Computed values

AgCuF5 (Cmcm) / r2SCAN+rVV10 / calculated monolayer band gap: 0.00 eV / calculated monolayer Eg (gapped spin channel): 1.80 eV
MgGaAlTe2Se2 (C2) / r2SCAN+rVV10 and r2SCAN (remark: signs depend on the cell's orientation) / e34 coefficient: -0.08 C/m² / e36 coefficient: 0.02 C/m²
Hf4Fe3Ru (P4/mmm) / r²SCAN / fractional change in magnetic moment per fractional change in volume: 3.59 / bulk modulus of elasticity: 169 GPa
RbAgMnTe2 (Cmme) / r2SCAN+rVV10 / electric field gradient Vzz at Rb: 1.79 ×10²¹ V/m² / EFG asymmetry (Rb): 0.22 / magnitude of e²qQ/h at the Rb site: 5.77 MHz / highest-frequency Rb NQR line: 2.91 MHz / electric field gradient Vzz at Ag: -17.7 ×10²¹ V/m² / EFG asymmetry (Ag): 0.31
CsLiGd2O4 (Cmcm) / r²SCAN / electric field gradient Vzz at Cs: 9.52 ×10²¹ V/m² / EFG asymmetry (Cs): 0.57 / magnitude of e²qQ/h at the Cs site: 0.790 MHz / highest-frequency Cs NQR line: 0.163 MHz / electric field gradient Vzz at Li: 0.20 ×10²¹ V/m² / EFG asymmetry (Li): 0.34
Ru6In5Sn (Cmmm), +2% biaxial strain in the (001) plane / WC / density of electronic states g(E) within roughly 0.4 eV on either side of the Fermi level: 1.001 states/eV per atom
LaBi3Mn8O20 (Pm) / r2SCAN+U / electron density-of-states effective mass: 3.7 mₑ / Nc at 300 K: 1.8e+20 per cm³ / energy of the next same-spin conduction band above the lowest conduction band: 0.10 eV / mh*: 12 mₑ / hole DOS mass mdh: 5.8 mₑ / effective DOS Nv (T = 300 K): 3.5e+20 per cm³
wurtzite AlN (P63mc), Ge on Al's site next to O on N's site / HSE06 / metastable (+1/+2) level relative to the valence band maximum: 3.14 eV / metastable (+1/+2) level's depth below the conduction band minimum: 2.46 eV / metastable (0/+1) level relative to the valence band maximum: 2.99 eV / metastable (0/+1) level's depth below the conduction band minimum: 2.61 eV / metastable (-1/0) level relative to the valence band maximum: 5.50 eV / metastable (-1/0) level's depth below the conduction band minimum: 0.10 eV
K2PdCl4(001)/polar orthorhombic ZrO2(100) interface / r2SCAN+rVV10 with HSE06 band edges / valence band offset Ev(film) − Ev(substrate): 2.59 eV / conduction band offset Ec(film) − Ec(substrate): 0.14 eV
MgCdTeSe (I212121) / r2SCAN+rVV10 / elastic stiffness constant C11: 57.4 GPa / elastic stiffness constant C12: 40.0 GPa / elastic stiffness constant C13: 39.9 GPa / elastic stiffness constant C22: 57.1 GPa / elastic stiffness constant C23: 39.9 GPa / elastic stiffness constant C33: 55.3 GPa
Ag2CuAsS4 (I-4), electrons / r2SCAN with spin–orbit coupling (remark: The undoped crystal's own electrons and holes change the coefficient by 10 μV/K or more up to 10¹⁸ per cm³ at 600 K and up to 10¹⁹ at 900 K, and the second set's often at heavier doping and lower temperature too. Those values hang on the gap, and on giving electrons and holes the same relaxation time. r2SCAN usually makes a gap too narrow. HSE06 gives these bands a gap of 1.34 eV) / (S²σ/τ)_max at T = 300 K subject to abs(S) ≥ 100 μV/K: 1.4 ×10¹⁰ W/(m K² s) / (S²σ/τ)_max at T = 600 K subject to abs(S) ≥ 100 μV/K: 15 ×10¹⁰ W/(m K² s)
Ca2SSe (R-3m), under biaxial strain of +1.5% in the (0001) plane / PBEsol / lowest Γ-point phonon frequency excluding acoustic modes (imaginary reported as negative): 146.8 1/cm / mean electronic dielectric constant ε∞: 5.500 / Tr(κL)/3 at 300 K: 8.211 W m⁻¹ K⁻¹ / in-plane (⊥ c) lattice thermal conductivity at 300 K: 8.209 W m⁻¹ K⁻¹ / c-axis component of the lattice thermal conductivity tensor at 300 K: 8.215 W m⁻¹ K⁻¹ / κl,avg (300 K, no isotope scattering): 8.633 W m⁻¹ K⁻¹